Simulation summary

r²SCAN predicts that VPd9Zn2 [P4/mmm] has an E_hull of 27 meV per atom, a cohesive energy Ec of 4.04 eV/atom, a Fermi-level density of states of 0.84 per eV per atom, a bare Sommerfeld coefficient of 23.8 mJ/(mol K²) and a volumetric mass density of 10.87 g/cc.
r²SCAN predicts that ScMnSi [P4/nmm] has an E_hull of 33 meV per atom, a cohesive energy Ec of 4.62 eV/atom, a Fermi-level density of states of 0.69 per eV per atom, a bare Sommerfeld coefficient of 4.89 mJ/(mol K²) and a volumetric mass density of 4.24 g/cc. When ScMnSi (Fe2P type, P-62m) is measured, the density is 4.44 g/cm³ (X-ray density, X-ray diffraction).
PET-OMAD-S (machine-learned potential) predicts that Be4CdSSe4 [Imm2] has a frequency of the lowest Γ-point optical mode (negative values denote imaginary frequencies) of 63.90 cm⁻¹, a coefficient of linear expansion at 300 K averaged over the three principal axes of 6.903 10⁻⁶/K, a macroscopic Grüneisen parameter at 300 K of 0.787, an isobaric heat capacity at 300 K of 206.6 J/(mol K) and an entropy at 298.15 K of 249.6 J/(mol K).
PBEsol+DMFT gives Ta2MoW2CrN6 [C2/m] an electronic specific heat coefficient of 14.04 mJ/(mol K²).
r²SCAN gives Hf11Co4Al9 [Cmmm] an E_hull of 29 meV per atom, a cohesive energy Ec of 5.51 eV/atom, a Fermi-level density of states of 0.40 per eV per atom, a bare Sommerfeld coefficient of 22.6 mJ/(mol K²), a volumetric mass density of 9.70 g/cc and a heat of formation with spin-orbit effects included of -0.458 eV/atom.
PBEsol+DMFT predicts that NbCo4Pt [F-43m] ((001)-plane biaxial strain: +1.5%) has an electronic specific heat coefficient of 72.78 mJ/(mol K²).
r²SCAN gives V2Mn [Cmcm] an E_hull of 14 meV per atom, a cohesive energy Ec of 4.33 eV/atom, a Fermi-level density of states of 0.51 per eV per atom, a bare Sommerfeld coefficient of 3.60 mJ/(mol K²) and a volumetric mass density of 6.89 g/cc.
r²SCAN gives Co5AuS8 [F-43m] an E_hull of 40 meV per atom, a cohesive energy Ec of 4.08 eV/atom, a Fermi-level density of states of 0.29 per eV per atom, a bare Sommerfeld coefficient of 9.7 mJ/(mol K²), a volumetric mass density of 5.69 g/cc and a heat of formation with spin-orbit effects included of -0.458 eV/atom.
r²SCAN+rVV10 gives Ba2ZnAs2 [Ibam] a constant-volume heat capacity (Cv, 50 K) of 60.0 J/(mol K), a constant-volume heat capacity (Cv, 100 K) of 99.5 J/(mol K), a constant-volume heat capacity (Cv, 200 K) of 117.5 J/(mol K), a constant-volume heat capacity (Cv, 298 K) of 121.5 J/(mol K), a constant-volume heat capacity (Cv, 600 K) of 124.0 J/(mol K) and a constant-volume heat capacity (Cv, 1000 K) of 124.5 J/(mol K).
r²SCAN gives MnRhZn2 [I4/mmm] an E_hull of 0.0 meV per atom, a cohesive energy Ec of 3.30 eV/atom, a Fermi-level density of states of 0.31 per eV per atom, a bare Sommerfeld coefficient of 2.88 mJ/(mol K²) and a volumetric mass density of 8.73 g/cc.
r²SCAN+rVV10 predicts that amorphous Si74Y15Ca11 oxynitride with 48% N (remark: a learned potential made the glass) has a phonon entropy at 300 K of 1.68 k_B per atom and a zero-point energy per atom of 97.3 meV per atom.
r²SCAN+U gives FeCr3(PO4)6 [P1] an E_hull of 94 meV per atom, a Fermi-level density of states of 0.21 per eV per atom, a bare Sommerfeld coefficient of 17.0 mJ/(mol K²) and a volumetric mass density of 3.09 g/cc.
r²SCAN predicts that Heusler ErAu2In (remark: 4f levels left out) has an E_hull of 0.0 meV per atom, a Fermi-level density of states of 0.38 per eV per atom, a bare Sommerfeld coefficient of 3.64 mJ/(mol K²), a volumetric mass density of 13.69 g/cc and a heat of formation with spin-orbit effects included of -0.785 eV/atom.
r²SCAN predicts that Hf2TiAgN [P4/mmm] has an E_hull of 75 meV per atom, a cohesive energy Ec of 5.83 eV/atom, a Fermi-level density of states of 0.37 per eV per atom, a bare Sommerfeld coefficient of 4.40 mJ/(mol K²), a volumetric mass density of 10.86 g/cc and a heat of formation with spin-orbit effects included of -0.817 eV/atom.
r²SCAN gives Co2Ni5Pd [Pbam] an E_hull of 57 meV per atom, a cohesive energy Ec of 4.56 eV/atom, a Fermi-level density of states of 1.27 per eV per atom, a bare Sommerfeld coefficient of 24.00 mJ/(mol K²) and a volumetric mass density of 9.52 g/cc.
r²SCAN predicts that Ta2V2C3 [C2/m] has a phonon entropy at 50 K of 6.3 J/(mol K), a phonon entropy at 100 K of 30.1 J/(mol K), a phonon entropy at 200 K of 81.2 J/(mol K), a phonon entropy at 298 K of 125.3 J/(mol K), a phonon entropy at 600 K of 226.1 J/(mol K) and a phonon entropy at 1000 K of 310.1 J/(mol K).
r²SCAN predicts that Zr6Co2N [P21/c] has an E_hull of 39 meV per atom, a cohesive energy Ec of 5.94 eV/atom, a Fermi-level density of states of 0.75 per eV per atom, a bare Sommerfeld coefficient of 15.84 mJ/(mol K²) and a volumetric mass density of 6.94 g/cc.
r²SCAN gives Sr2Au4In3Bi [P-4m2] an E_hull of 77 meV per atom, a cohesive energy Ec of 3.25 eV/atom, a Fermi-level density of states of 0.45 per eV per atom, a bare Sommerfeld coefficient of 10.6 mJ/(mol K²), a volumetric mass density of 9.71 g/cc and a heat of formation with spin-orbit effects included of -0.567 eV/atom.
r²SCAN predicts that FeCo3Al2 [P4/mmm] has an E_hull of 22 meV per atom, a cohesive energy Ec of 4.76 eV/atom, a Fermi-level density of states of 0.22 per eV per atom, a bare Sommerfeld coefficient of 3.06 mJ/(mol K²) and a volumetric mass density of 6.95 g/cc.
r²SCAN gives CaGaSn2 [I4/mmm] an E_hull of 128 meV per atom, a cohesive energy Ec of 3.18 eV/atom, a Fermi-level density of states of 0.43 per eV per atom, a bare Sommerfeld coefficient of 4.04 mJ/(mol K²), a volumetric mass density of 5.84 g/cc and a heat of formation with spin-orbit effects included of -0.318 eV/atom.
r²SCAN predicts that Pr2ReC2 [Pnma] (remark: 4f levels left out) has an E_hull of 0.0 meV per atom, a Fermi-level density of states of 0.39 per eV per atom, a bare Sommerfeld coefficient of 4.55 mJ/(mol K²), a volumetric mass density of 8.70 g/cc and a heat of formation with spin-orbit effects included of -0.344 eV/atom.
PBEsol+DMFT gives MnFeGe2 [P4/mmm] (-1.5% biaxial strain in the (100) plane) an electronic specific heat coefficient of 14.680 mJ/(mol K²).
r²SCAN predicts that Ca2Pt2Cu [C2/c] has an E_hull of 27 meV per atom, a cohesive energy Ec of 4.69 eV/atom, a Fermi-level density of states of 0.32 per eV per atom, a bare Sommerfeld coefficient of 3.80 mJ/(mol K²), a volumetric mass density of 8.71 g/cc and a heat of formation with spin-orbit effects included of -0.770 eV/atom.
r²SCAN gives Li2MgTl [Fm-3m] an E_hull of 33 meV per atom, a cohesive energy Ec of 1.96 eV/atom, a Fermi-level density of states of 0.29 per eV per atom, a bare Sommerfeld coefficient of 2.72 mJ/(mol K²), a volumetric mass density of 5.35 g/cc and a heat of formation with spin-orbit effects included of -0.248 eV/atom.
r²SCAN gives SrCuAgAs2 [P4/nmm] an E_hull of 78 meV per atom, a cohesive energy Ec of 3.37 eV/atom, a Fermi-level density of states of 0.27 per eV per atom, a bare Sommerfeld coefficient of 3.15 mJ/(mol K²) and a volumetric mass density of 6.62 g/cc.
r²SCAN, harmonic predicts that MnFeNi2B4 [Pmm2] has a ratio of upper to lower edge energy of the lowest-energy phonon gap with the r2SCAN meta-GGA (taken as 1 if gapless) of 1.24, an E_ZPE (r2SCAN) of 75.3 meV per atom, a r2SCAN vibrational entropy at 298 K of 124.0 J/(mol K) and a volumetric heat capacity at 298 K in the harmonic approximation (r2SCAN) of 3.72 MJ/(m³·K).
r²SCAN gives BaCd2Ge2 [I4/mmm] an E_hull of 0.0 meV per atom, a cohesive energy Ec of 2.81 eV/atom, a Fermi-level density of states of 0.17 per eV per atom, a bare Sommerfeld coefficient of 2.05 mJ/(mol K²) and a volumetric mass density of 6.71 g/cc.
r²SCAN+rVV10 predicts that Rb4HgPu3S8 [R-3m] has an E_hull of 32 meV per atom, a cohesive energy Ec of 4.11 eV/atom, a Fermi-level density of states of 0.58 per eV per atom, a bare Sommerfeld coefficient of 21.8 mJ/(mol K²), a volumetric mass density of 5.75 g/cc and a heat of formation with spin-orbit effects included of -1.615 eV/atom.
PET-OMAD-S (machine-learned potential) gives MgLaCuP2 [P3m1] an entropy at 298.15 K of 160.55 J/(mol K).
r²SCAN+rVV10 gives amorphous hafnium yttrium zirconium oxide (Y/(Hf+Y+Zr) = 0.15, Zr/(Hf+Y+Zr) = 0.07) (remark: a learned potential made the glass) a phonon entropy at 300 K of 2.47 k_B per atom and a zero-point energy per atom of 66.2 meV per atom.
PET-OMAD-S (machine-learned potential) predicts that Ga3NP2 [Imm2] has a frequency of the lowest Γ-point optical mode (negative values denote imaginary frequencies) of 104.3 cm⁻¹, a coefficient of linear expansion at 300 K averaged over the three principal axes of 5.423 10⁻⁶/K, a macroscopic Grüneisen parameter at 300 K of 0.791, an isobaric heat capacity at 300 K of 126.00 J/(mol K) and an entropy at 298.15 K of 142.92 J/(mol K).
r²SCAN+rVV10 predicts that CsYbS2 [R-3m] has an E_hull of 0.0 meV per atom, a cohesive energy Ec of 4.23 eV/atom, a Fermi-level density of states of 0.41 per eV per atom, a bare Sommerfeld coefficient of 3.88 mJ/(mol K²), a volumetric mass density of 5.50 g/cc and a heat of formation with spin-orbit effects included of -1.958 eV/atom.